DFT results

compound; symmetry; case; method; remark; result
Ca2NF; Fd-3m, #227; -; DFT-r2SCAN; -; "rms displacement along one axis at 298 K (Ca) 0.080 Å; rms displacement along one axis at 298 K (N) 0.081 Å; rms displacement along one axis at 298 K (F) 0.126 Å"
SnC7Si4; P1, #1; -; GFN1-xTB (tight binding); -; lowest optical phonon at the zone centre (negative if imaginary) 122.8 cm⁻¹
Ti2Ir5GaB2 (titanium iridium gallium boride); P4/mbm, #127; -; DFT-r2SCAN; -; "mean Bader basin volume (Ti) 9.2 Å³; mean Bader basin volume (Ir) 17.5 Å³; mean Bader basin volume (Ga) 10.1 Å³; mean Bader basin volume (B) 6.3 Å³"
TaCu2Au3 intermetallic; P4/mmm, #123; -; DFT-r2SCAN; -; "elastic constant (C11) 209 GPa; elastic constant (C12) 153 GPa; elastic constant (C13) 163 GPa; elastic constant (C33) 184 GPa; elastic constant (C44) 90.0 GPa; elastic constant (C66) 53.8 GPa"
PdAuZn intermetallic; I4mm, #107; -; optB88-vdW; -; "density of states within about 0.2 eV of the Fermi level 0.309 states/eV per atom; mean Fermi velocity 8.626 10⁵ m/s; Drude plasma energy (mean over directions) 6.785 eV; Drude plasma energy (in the basal plane) 6.450 eV; Drude plasma energy (along c) 7.409 eV; resistivity times mean free path, ρλ (mean over directions) 10.90 10⁻¹⁶ Ω m²"
cubic LuH2; -; -; DFT-r2SCAN; -; magnetic moment 0.0 μB per atom
magnetoplumbite-type SrGa6Al6O19; -; -; DFT-r2SCAN; -; calculated band gap 3.8 eV
Rb6SeI4; R-3c, #167; -; DFT-HSE06; -; calculated band gap 2.5 eV
AuSi2Sb3; Imm2, #44; temperature: 300; Boltzmann equation in PET-MAD, on a structure that the potential relaxed and DFT didn't; -; "share of the lattice thermal conductivity that is tunnelling between modes at 300 K by the Boltzmann equation in a learned potential 2.30 %; share of the heat-carrying phonons' scattering that is by four-phonon collisions at 300 K by the Boltzmann equation in a learned potential 21.9 %; free path beyond which half of the heat is carried at 300 K by the Boltzmann equation in a learned potential 35.6 nm; lattice thermal conductivity along a at 300 K by the Boltzmann equation in a learned potential 2.11 W/(m K); lattice thermal conductivity along b at 300 K by the Boltzmann equation in a learned potential 2.76 W/(m K); lattice thermal conductivity along c at 300 K by the Boltzmann equation in a learned potential 2.30 W/(m K)"
Ca3FeRhO6; R-3c; at 600 K; r2SCAN+U; -; "frequency below which heat is carried (50%) 90 cm-1; frequency below which heat is carried (90%) 292 cm-1"
Ba2Sc2O5 (barium scandium oxide); Ima2, #46; -; DFT-r2SCAN; -; "electronic permittivity 3.98; ionic permittivity 14.3; refractive index 1.99; birefringence 0.014; reflectance below the gap 0.110; electronic polarisability 17.5 Å³ per formula unit"
hexagonal PtSn (10-11)/tetragonal BaAl2Te4 (100) stack; -; -; r2SCAN+rVV10; this method failed a lab check: work of separation; work of separation 0.93 J/m²